Calculated properties

As measured, PdTe2 (P-3m1) has a formation enthalpy of -75.75 kJ/mol (298.15 K, solution calorimetry). At the r2SCAN+rVV10 level, trigonal palladium ditelluride (space group P-3m1, #164) shows a formation enthalpy of -0.35 eV/atom.
At the r2SCAN with HSE06 band edges level, a Ca vacancy (V_{Ca}) in monoclinic ZrCa3Si2O9 (space group P2_1/c, #14) (atomic position 4e: 0.36, 0.08, 0.39) shows a number of unpaired electrons in the +4 charge state of 0.00, a number of unpaired electrons in the +3 charge state of 1, a number of unpaired electrons in the +2 charge state of 2, a number of unpaired electrons in the +1 charge state of 1, a number of unpaired electrons in the 0 charge state of 0.00 and a number of unpaired electrons in the -1 charge state of 1.
According to r2SCAN with HSE06 band edges, c-BN (110) with a TaNi2Ga overlayer (remark: this method failed its lab check) has a Schottky barrier Φn of 3.02 eV and a Schottky barrier Φp of 2.76 eV.
According to strained cells' stresses (r2SCAN+rVV10), monoclinic ordered Cd0.5Zn0.5Te0.75S0.25 (space group C2, #5) has a longitudinal modulus used as AMSET input of 78 GPa.
According to r²SCAN, tetragonal In5MnLa (space group P4/mmm, #123) has a cell volume per atom of 25.2 Å3/atom.
At the r2SCAN with HSE06 band edges level, Zr replacing La (Zr_{La}) in tetragonal lanthanum orthovanadate (growth conditions giving the lowest defect formation energy) (remark: further charges may be stable) shows an energy of defect formation with the Fermi level at the gap centre of -0.08 eV.
At the r²SCAN level, monoclinic Ru2Zr3Si4 (space group C2/m, #12) shows a PDOS(EF) of zirconium 4d orbitals per eV per atom of Zr of 0.62, a PDOS(EF) of ruthenium 4d orbitals per eV per atom of Ru of 0.57 and a PDOS(EF) of silicon 3p orbitals per eV per atom of Si of 0.15.
According to r²SCAN, tetragonal BeNi3Ce2Si4 (space group P-4m2, #115) has a closest Ni–Si contact distance of 2.31 Å, a closest Be–Si contact distance of 2.34 Å and a closest Ce–Si contact distance of 3.03 Å.
At the RPBE level, a hexagonal Co3Sc2Si(0001) slab (space group P6_3/mmc, #194) shows an energy of nitrogen adsorption with the revised Perdew–Burke–Ernzerhof (RPBE) functional of -1.53 eV.
According to HSE, tetragonal CoAg2Ca2O2S2 (space group I4/mmm, #139) has a magnetic moment per atom of 0.33 Bohr magnetons per atom.
At the r²SCAN level, monoclinic tantalum dioxide fluoride (space group Cc, #9) shows an energy above the convex hull of 38 meV per atom, an E_coh of 6.87 eV/atom, a theoretical density of 6.52 g/cm3 and a ΔHf (incl. SOC) of -3.241 eV/atom.
At the r²SCAN level, tetragonal AlAu6Ag (space group P4/mmm, #123) shows a G-modulus of 17.0 GPa, a tensile modulus of 49.0 GPa, a ν of 0.44, a theoretical density of 16 g/cm3, a K of 145 GPa and an AU of 1.3.
Experimentally, FeCl2 (lawrencite, R-3m) has a refractive index of 1.567 (at 589 nm, hexagonal crystal). According to HSE, monoclinic iron dichloride (space group C2/m, #12) has an optical permittivity ε_opt of 3.36, a refractive index (RI) of 1.83, a refractive index anisotropy (Δn) of 0.197, a reflectance R (hν < Eg) of 0.086 and a clamped-ion polarisability of 6.79 Å³ per formula unit.
According to r2SCAN+rVV10 with HSE06 band edges, the ZnTiO3 (0001) (R-3)/CaCO3 (0001) (R-3c) interface has a VBM of ZnTiO3 relative to CaCO3 of 1.21 eV and a CBM of ZnTiO3 relative to CaCO3 of -1.16 eV.
According to r²SCAN, hexagonal ordered Zr0.5Ti1.5NbMn6 (space group P-62m, #189) has a theoretical density of 6.75 g/cm3, an E_coh of 4.07 eV/atom and a density of states at the Fermi level of 0.54 per eV per atom.
In the lab, BaTiO3 (P4mm) shows an electron mass of 6.5 m_e. At the r²SCAN level, trigonal barium metatitanate (space group P-3m1, #164) shows a CBM effective mass of 1.10 m_0.
At the r²SCAN level, NiPdCuSb (space group F-43m) shows a ħω_p (intraband, unscreened) of 6.57 eV, a lowest bulk plasmon energy of 14.82 eV, a solar absorptivity of the opaque material of 40 %, a T_lum (film thickness 10 nm) of 35 % and an average interband dielectric loss factor ε″ over the 800–2500 nm band of 7.1.
According to r²SCAN, Hf3Zr3GeSb2 (space group P-62m) has a bare plasma frequency ωpl of 1.78 eV, a Fermi-surface rms average of vF of 3.23 ×10⁵ m/s, an electrical resistivity times electron MFP of 52.4 ×10⁻¹⁶ Ω m², a ħω_p,min of 1.76 eV, a highest plasma frequency ωp in any direction of 1.81 eV and a product of resistivity and electron mean free path along the most favourable axis of 52.1 ×10⁻¹⁶ Ω m².
When CeS (Fm-3m) is measured, a = 5.78 Å (NaCl type). At the LAK level, rocksalt cerium monosulfide shows an a-axis length of 5.899 Å.
At the r²SCAN level, orthorhombic Zn2Sr2Si3 (space group Cmcm, #63) shows a cell volume per atom of 21.1 Å3/atom.
According to r²SCAN, a monoclinic BaBeBF7(001) slab (space group P2_1, #4) has a surface energy of 0.26 J/m².
At the r2SCAN+rVV10 level, Ga2GeBi (space group I-42d) shows an electronic density of states N(EF) with SO coupling of 0.41 per eV per atom.
At the r²SCAN level, Al4BC (space group P3m1) shows a G-modulus of 60 GPa and a tensile modulus of 152 GPa.
According to r²SCAN, tetragonal CoIrGe (space group P4/nmm, #129) has a cell volume per atom of 13.4 Å3/atom.
At the HSE level, a neutral Sb vacancy (V_{Sb}) in rhombohedral AgNa2SbCl6 (space group R3, #146) (supercell size: 40 atoms, reference: pure elements) (remark: doubtful: it includes the strain energy of another functional's geometry) shows a ΔEf of 4.74 eV.
According to r2SCAN+rVV10, monoclinic MnNiSe4 (space group P2/m, #10) has a magnetization of 0.31 T and a DOS spin polarization at EF of 62 %.
At the r²SCAN level, cubic PdSrP (space group P2_13, #198) shows a perceptual lightness L* of 71, a CIE a* of 1, a CIELAB yellow-blue coordinate b* of 8 and a metric chroma C*ab of 8.
At the MACE-MPA-0 (machine-learned potential) level, cubic AuFe4Hf (space group F-43m, #216) shows a formation enthalpy of -0.18 eV/atom.
At the r²SCAN level, orthorhombic ZnCu2SiSe2S2 (space group Fmm2, #42) shows a dominant Raman mode frequency of 281 cm⁻¹, an area % of the strongest Raman peak of 32, an absolute Raman scattering efficiency of the strongest line of 2400 ×10⁻⁹ per cm per sr, a total Raman scattering efficiency of 7400 ×10⁻⁹ per cm per sr and a mean optical dielectric constant of 7.46.
At the r2SCAN+U+rVV10 level, rhombohedral CrTlK2I6 (space group R-3, #148) shows an energy above the convex hull of 59 meV per atom, a theoretical density of 4.48 g/cm3 and a ΔHf (incl. SOC) of -0.964 eV/atom.
According to r2SCAN+rVV10, monoclinic ScAs3Te6 (space group P2_1/m, #11) has a formation enthalpy of -0.31 eV/atom.
According to r2SCAN+rVV10, amorphous Al56Zr39Hf5 oxide (remark: a learned potential made the glass; this method failed its lab check; its conductivities tend to be low) has a κAF at 100 K of 0.442 W/(m K), a κAF at 150 K of 0.665 W/(m K), a κAF at 200 K of 0.836 W/(m K), a κAF at 250 K of 0.963 W/(m K), a κAF at 400 K of 1.17 W/(m K) and a κAF at 500 K of 1.24 W/(m K).